DFT results

Ag2LaO6Te [P21/c] / r2SCAN / total magnetic moment per atom: 0.10 μB/atom
Ca2CuRh [P21/m] / r2SCAN / reflectivity (450 nm): 46 % / reflectivity (550 nm): 49 % / reflectivity (633 nm): 51 % / reflectivity (650 nm): 52 %
cadmium gallium selenide [P-42m] / PBEsol / lowest q = 0 optical phonon frequency ν_opt (minus sign if imaginary): 57.49 cm⁻¹
ordered Hg0.5Cd0.5Te [Cm] / HSE06 + SOC / relaxation-time-normalized electrical conductivity of the undoped crystal along its most conductive axis at 300 K: 0.00016 ×10¹⁸ per Ω m s / relaxation-time-normalized electrical conductivity of the undoped crystal along its most conductive axis at 600 K: 0.036 ×10¹⁸ per Ω m s / relaxation-time-normalized electrical conductivity of the undoped crystal along its most conductive axis at 900 K: 0.26 ×10¹⁸ per Ω m s / undoped electrical conductivity normalised by relaxation time τ (second principal axis, 300 K): 0.00015 ×10¹⁸ per Ω m s / undoped electrical conductivity normalised by relaxation time τ (second principal axis, 600 K): 0.034 ×10¹⁸ per Ω m s / undoped electrical conductivity normalised by relaxation time τ (second principal axis, 900 K): 0.25 ×10¹⁸ per Ω m s
FeLuSi [P-62m] / PET-OMat-S (machine-learned potential) / shear modulus (VRH average): 58.09 GPa / Young's modulus (Voigt–Reuss–Hill average): 148.9 GPa / total-energy difference E − E_Pnma: 72.17 meV/atom / Poisson's ratio (Voigt–Reuss–Hill average): 0.281 / longitudinal wave velocity of the polycrystalline aggregate: 4.714 km s⁻¹ / speed of sound (shear waves, polycrystal): 2.600 km s⁻¹
Au3Bi2Na2Rb [R-3m], neutral V(Na) defect, supercell of 32 atoms / r2SCAN / mean outward NN displacement Δr around the defect: -0.048 Å / largest host-atom relaxation distance: 1.159 Å
LiMo2O8Tl3 [P63mc] / r2SCAN / F_vib including zero-point energy at 50 K: 55 meV/atom / F_vib including zero-point energy at 100 K: 49 meV/atom / F_vib including zero-point energy at 200 K: 27 meV/atom / F_vib including zero-point energy at 298 K: -3 meV/atom / F_vib including zero-point energy at 600 K: -132 meV/atom / F_vib including zero-point energy at 1000 K: -359 meV/atom
N6SiSr7 [Pbcn] / r2SCAN / m_e*: 0.38 m_0
Na4Cl3Br [Pm-3m] / HSE06+BSE / binding energy E_b of the lowest-energy direct exciton: 0.923 eV / energy of the lowest optically active exciton: 5.283 eV / n_BSE(589 nm): 1.734
Rh3Se4 [P-1] / r2SCAN / elastic constant C11: 160 GPa / elastic constant C12: 90.8 GPa / elastic constant C13: 90.1 GPa / elastic constant C22: 161 GPa / elastic constant C23: 64.3 GPa / elastic constant C33: 194 GPa
F12HI2K [I4/mcm] / r2SCAN / modulus of rigidity: 7.2 GPa / Young's modulus E: 19.3 GPa / negative ratio of transverse to axial strain: 0.34 / calculated density: 3.40 g/cc / K: 19.7 GPa / A^U: 0.16
PtSc3Zn2 [P-3m1] / PBEsol + SOC / superconducting T_c for a Coulomb pseudopotential of 0.10: 1.9 K / superconducting T_c for a Coulomb pseudopotential of 0.16: 0.74 K